Calculated properties

1. Tl3CO3F (P6_3/m): r²SCAN nearest-neighbour bond length d(C–O) 1.29 angstrom, nearest-neighbour bond length d(Tl–O) 2.60 angstrom, nearest-neighbour bond length d(Tl–F) 2.73 angstrom
2. Rh3La2Ge (P6_3/mmc), neutral missing rhodium atom, 36-atom supercell: r²SCAN+SOC density of electronic states g(E) within roughly 0.4 eV on either side of the Fermi level 0.642 states/eV per atom
3. CrZr2Ge2 (P4/mbm): r²SCAN (remark: the magnetic order is undecided) largest local moment 3.06 μB, μ0M 0.00 T, abs(P(EF)) 0.00 %, energetic preference for ferromagnetism over the lowest-lying alternative ordering -2 meV per magnetic atom
4. Zr2N (I41/amd): r²SCAN electron–phonon mass-enhancement parameter λ 0.48, percentage of the electron-phonon coupling constant λ from the three lowest branches 35 %, superconducting critical temperature Tc 1.2 K, anisotropic Tc 1.4 K, Tc (McMillan) 1.5 K, Allen-Dynes superconducting critical temperature 1.5 K
5. chalcopyrite copper indium sulfide: r²SCAN stiffness coefficient c11 94.3 GPa, stiffness coefficient c12 62.6 GPa, stiffness coefficient c13 63.7 GPa, stiffness coefficient c33 96.2 GPa, stiffness coefficient c44 39.7 GPa, stiffness coefficient c66 37.6 GPa
6. C13H15N3O2S (P-1): r²SCAN+rVV10 mean Bader charge on carbon atoms 0.18 e, mean Bader charge on hydrogen atoms 0.09 e, mean Bader charge on oxygen atoms -1.39 e, mean Bader charge on nitrogen atoms -1.35 e, mean Bader charge on sulfur atoms 3.17 e
7. YbFeON (Pca21): r²SCAN V/N 13.7 Å3/atom
8. GaRhY (Pnma): linear response in r²SCAN total EPC strength 0.58
9. VFeSb(110) deposited on SiO2(100) (I-42d): r²SCAN+rVV10 with HSE06 band edges barrier height for holes going from VFeSb to SiO2 4.09 eV, barrier height for electrons going from SiO2 to VFeSb -2.29 eV
10. Ca4Bi2S (I4/mmm): r²SCAN+rVV10 distance to the convex hull 64 meV atom⁻¹, crystal binding energy relative to isolated atoms 3.83 eV per atom, theoretical density 4.60 g/cm3, formation energy per atom including spin-orbit coupling -1.379 eV per atom
11. Al8Ir2RhTi (P4/mmm): HSE12s calculated band gap 0.00 eV
12. Mo7Bi8Se12S14 (R3): r²SCAN+rVV10 calculated Eg^dir 0.59 eV